First-principles data

ferrielectric InCuP₂S₆, electron transport by r²SCAN + spin-orbit coupling => peak relaxation-time-normalized power factor at 300 K 3.5 ×10¹⁰ W/(m K² s), peak relaxation-time-normalized power factor at 600 K 7.2 ×10¹⁰ W/(m K² s), peak relaxation-time-normalized power factor at 900 K 13 ×10¹⁰ W/(m K² s)
CsGaHP3O10 in P2/c by r²SCAN => VB1–VB2 splitting 0.05 eV
PtCr₄Mo in No. 216 by r²SCAN => magnitude of the Cr quadrupole coupling constant 10.9 MHz, highest zero-field quadrupole resonance frequency of the Cr nuclei 5.50 MHz
BiIn₆Ti₁₅As₂ in No. 69 by r²SCAN => E_form -0.3 eV/atom
CaGeSeO₆ in No. 163, at 300 K by r²SCAN => phononic part of the thermal conductivity 13 W m⁻¹ K⁻¹, lattice thermal conductivity without isotope scattering 13 W m⁻¹ K⁻¹, lattice thermal conductivity at a crystallite size of 100 nm 8.5 W m⁻¹ K⁻¹, thermal diffusivity α (lattice only) 5.3 mm²/s, ρc_v 2.50 MJ/(m³ K), heat-capacity-weighted mean anharmonic linewidth relative to frequency (%) 0.96
CrO in No. 131 by r²SCAN (remark: not the ground state) => lowest optical phonon frequency at Γ (imaginary shown as negative) 211.7 cm⁻¹
Al₂Cu₂Se₃S in No. 5, at 300 K by r²SCAN => median phonon MFP for thermal transport 150 nm, median velocity of the phonons responsible for heat conduction 2.6 km s⁻¹, median phonon lifetime (heat-carrying modes) 58 ps
Zn3BeTe4 in P-43m, Zn on Te's site, in the growth that favours it most by r²SCAN+rVV10 with HSE06 band edges => formation energy at the VBM for charge state +2 1.72 eV, formation energy at the VBM for charge state +1 2.29 eV, formation energy at the VBM for charge state 0 3.07 eV, formation energy at the VBM for charge state -1 4.42 eV, formation energy at the VBM for charge state -2 6.27 eV, formation energy at the VBM for charge state -3 9.17 eV
Cd₂MgS₂Se in No. 107 by r²SCAN => calculated energy gap 0.6 eV
CrRb₂CsF₆ in No. 2 by r²SCAN+U => minimum Cr–F interatomic distance 1.92 Å, minimum Rb–F interatomic distance 2.79 Å, minimum Cs–F interatomic distance 2.84 Å
MoSi₂As₄ in No. 194 by r²SCAN+rVV10 => crystallographic density D_x 5.11 g/cm3, E_hull (compound itself excluded from the hull) 51 meV atom⁻¹, cohesion energy 4.15 eV/atom
Cu₅BO₃Se in No. 1 by r²SCAN+rVV10 => E_form -0.8 eV/atom
Cu₆PtCo in No. 187 by PBEsol+SOC => magnetic moment 0.2 μB per atom
monoclinic Ga₂O₃, Fe(Ga)-C(O) complex by HSE06 => complex binding energy for E_F = E_v + E_g/2 (isolated defects minus complex) 0.26 eV, complex binding energy for n-type limit, E_F = E_c (isolated defects minus complex) -0.47 eV, complex binding energy for neutral pair from neutral constituents (isolated defects minus complex) -0.17 eV
TaOI₂Br in No. 12, light: lamp, lifetime: 1, gap: G0W0, bands: semilocal by AMSET (on r²SCAN's bands) => μ_e in the photovoltaic cell 1.0 cm2/V·s, hole drift mobility in the PV cell 8.0 cm2/V·s
TiCsF₅ in No. 71 by r²SCAN shifted to the HSE06 gap => refractive index in the long-wavelength limit 1.45, ε_inf 2.10, index of refraction at 589 nm 1.46, long-wavelength Δn 0.073, birefringence at 589 nm 0.078, ν_d 50
Sn₃RbAs₃ in No. 62 by r²SCAN+rVV10 shifted to the HSE06 gap => refractive index in the long-wavelength limit 3.51, ε_inf 12.3, index of refraction at 589 nm 4.47, long-wavelength Δn 0.168, birefringence at 589 nm 1.278, direct absorption edge (α = 1 μm⁻¹) 1.27 eV
HfMgO₃ in No. 63 by MACE-MPA-0 (machine-learned potential) => lowest optical phonon frequency at Γ (imaginary shown as negative) -76.47 cm⁻¹
Cr₂Sr₃O₇ in No. 139 by r²SCAN+U => calculated Kane energy at the minimum direct band gap 0.00 eV, calculated absorption onset offset E_onset − E_g 0.40 eV, birefringence at 589 nm 0.563, index of refraction at 589 nm 2.75
VAgS₂ in No. 187 by HSE06 => calculated energy gap 0.4 eV
Ru₄V₃Zr in No. 123 by MACE-MPA-0 (machine-learned potential) => lowest optical phonon frequency at Γ (imaginary shown as negative) 89.44 cm⁻¹
Nb5Se3Te in I4/m, random alloy by r²SCAN => E_mix 10.6 meV atom⁻¹, ΔH_mix/[x(1 − x)] 0.127 eV per shared site, crystallographic density D_x 7.73 g/cm3, excess volume over the linear Vegard interpolation between end members 0.3 %
Ga₂Ru₃As₅ in No. 217 by r²SCAN+rVV10 => magnetic moment 0.0 μB per atom
NbNaRbCl₆ in No. 163 by r²SCAN+rVV10 => 300 K effective density of valence-band states N_V 2e+20 cm⁻³, E(VB) − E(VB−1) in the spin channel of the valence-band maximum 0.00 eV, ΔE to VB top of opposite spin 2.59 eV